Simulation summary

r2SCAN run on Cs2Rb2(N3)3Cl in Pn-3, #201 (remark: with a line 84% as strong at 170 cm⁻¹) finished: phonon frequency ω of the strongest Raman-active mode with 120 < ω < 400 cm⁻¹ = 134 1/cm
r²SCAN+rVV10 run on Cs2ThCl6 in P-3m1, #164 (remark: with a line 81% as strong at 132 cm⁻¹) finished: phonon frequency ω of the strongest Raman-active mode with 120 < ω < 400 cm⁻¹ = 307 1/cm
r2SCAN run on LuTiNbO6 in Cm, window: 120 400 finished: phonon frequency ω of the strongest Raman-active mode with 120 < ω < 400 cm⁻¹ = 160 1/cm, Raman scattering efficiency of the strongest peak in the 120–400 cm⁻¹ range = 356.0 10⁻⁹ per cm and steradian, total Raman dS/dΩ (non-LO modes, 120–400 cm⁻¹) = 931.2 10⁻⁹ per cm and steradian, integrated intensity of the strongest Raman peak between 120 and 400 cm⁻¹ relative to the total above 50 cm⁻¹ (LO modes excluded) = 19 %, maximum phonon frequency ω_max at the Gamma point (no NAC) = 818 1/cm
r2SCAN run on Sc2Ti2O7 in C2/m, #12, window: 120 400 finished: phonon frequency ω of the strongest Raman-active mode with 120 < ω < 400 cm⁻¹ = 225 1/cm, Raman scattering efficiency of the strongest peak in the 120–400 cm⁻¹ range = 333.8 10⁻⁹ per cm and steradian, total Raman dS/dΩ (non-LO modes, 120–400 cm⁻¹) = 1010.8 10⁻⁹ per cm and steradian, area of the dominant Raman band in the 120–400 cm⁻¹ window normalised to the whole-spectrum area = 7 %, maximum phonon frequency ω_max at the Gamma point (no NAC) = 784 1/cm
r²SCAN+rVV10 run on Pb3O2(SeO4) in P2_1/m, #11, window: 120 400 finished: phonon frequency ω of the strongest Raman-active mode with 120 < ω < 400 cm⁻¹ = 149 1/cm, Raman scattering efficiency of the strongest peak in the 120–400 cm⁻¹ range = 400.8 10⁻⁹ per cm and steradian, total Raman dS/dΩ (non-LO modes, 120–400 cm⁻¹) = 835.5 10⁻⁹ per cm and steradian, area of the dominant Raman band in the 120–400 cm⁻¹ window normalised to the whole-spectrum area = 20 %, maximum phonon frequency ω_max at the Gamma point (no NAC) = 877 1/cm